Within r2SCAN meta-GGA, Au4Pd3Ca2 (space group Fmmm) is found to have a formation energy of -0.62 eV/atom.
A random alloy of In2V0.25Ti0.75O5 (space group Pnma) was studied in r2SCAN+U, where its formation energy equals -2.37 eV/atom.